| Formula | Space group | System | Functional | Frequency ω at which the normalized cumulative κL reaches 50% [cm⁻¹] | Frequency ω at which the normalized cumulative κL reaches 90% [cm⁻¹] |
|---|---|---|---|---|---|
| LiLa(CO3)2 | C2/c | at 300 K | DFT-r2SCAN | 55 | 174 |